First-principles data

| Crystal | Space group | System | Functional | Remark | Highest optical phonon frequency at Γ [cm-1] |
|---|---|---|---|---|---|
| monoclinic Cd1 Cu2 In2 Se5 | No. 8 | - | SevenNet-l3i5 (machine-learned potential) | without LO-TO splitting | 209 |
| tetragonal Mg2 Mo1 O4 | No. 91 | - | r2SCAN+U | without LO-TO splitting | 700 |
| trigonal ordered Mg0.5Hg0.25Zn0.25S | No. 156 | - | r2SCAN+D3(BJ) | without LO-TO splitting | 393 |
| orthorhombic Mn1 Pt5 | No. 65 | - | DFT (PBEsol) | without LO-TO splitting | 219 |
| TaCu2 | P6/mmm | - | BEEF-vdW | without LO-TO splitting | 246 |
| CsTeF5 | Pnma | - | r2SCAN meta-GGA | without LO-TO splitting | 616 |
| orthorhombic Ba4 Ga1 O8 Sb1 | No. 65 | - | r2SCAN meta-GGA | without LO-TO splitting | 680 |
| tetragonal Mn1 O4 Sn1 Zn1 | No. 91 | - | r2SCAN+U | without LO-TO splitting | 649 |
| tetragonal Mo1 Nb2 Pt1 | No. 123 | - | DFT (PBEsol) | without LO-TO splitting | 237 |
| tetragonal Na1 O8 Sb1 W2 | No. 82 | - | DFT (PBEsol) | without LO-TO splitting | 886 |
| tetragonal In2Te5 (diindium pentatelluride) | No. 87 | -4.5% equibiaxial strain in (001) | HSE12s | without LO-TO splitting | 198 |
| tetragonal Ag1 Sc4 Zn1 | No. 123 | - | DFT (PBEsol) | without LO-TO splitting | 193 |
| monoclinic Ge1 Si5 Ti2 V1 | No. 5 | - | DFT (PBEsol) | without LO-TO splitting | 393 |
| AuSeH | P-1 | - | r2SCAN+D3(BJ) | without LO-TO splitting | 4222 |
| KNa2TlBrCl3 | Pm | +3% biaxial strain in the (001) plane | r2SCAN meta-GGA | without LO-TO splitting | 164 |
| monoclinic ordered Ga0.25Al0.75N | No. 6 | - | r2SCAN meta-GGA | without LO-TO splitting | 749 |